We ran r²SCAN on amorphous B20Fe74P6 (remark: a learned potential made the glass; this method failed its lab check) and found that its vibrational contribution to the thermal conductivity at 300 K is 0.95 W/mK.
When amorphous Fe56Ni27B17 is calculated with r²SCAN (remark: a learned potential made the glass; this method failed its lab check), the vibrational contribution to the thermal conductivity at 300 K is 0.95 W/mK.
When amorphous B12Co77Fe11 is calculated with r²SCAN (remark: a learned potential made the glass; this method failed its lab check), the vibrational contribution to the thermal conductivity at 300 K is 0.97 W/mK.
We ran r²SCAN on amorphous Co83Zr17 (remark: a learned potential made the glass; this method failed its lab check) and found that its vibrational contribution to the thermal conductivity at 300 K is 0.82 W/mK.
We ran r²SCAN on amorphous B16Co20Fe56Si8 (remark: a learned potential made the glass; this method failed its lab check) and found that its vibrational contribution to the thermal conductivity at 300 K is 0.87 W/mK.
When amorphous B10Co6Fe84 is calculated with r²SCAN (remark: a learned potential made the glass; this method failed its lab check), the vibrational contribution to the thermal conductivity at 300 K is 1 W/mK.
When amorphous Co47Fe30P23 is calculated with r²SCAN (remark: a learned potential made the glass; this method failed its lab check), the vibrational contribution to the thermal conductivity at 300 K is 0.85 W/mK.
We ran r²SCAN on amorphous Co64P22Nb14 (remark: a learned potential made the glass; this method failed its lab check) and found that its vibrational contribution to the thermal conductivity at 300 K is 0.77 W/mK.
We ran r²SCAN on amorphous B35Co45Fe20 (remark: a learned potential made the glass; this method failed its lab check) and found that its vibrational contribution to the thermal conductivity at 300 K is 0.91 W/mK.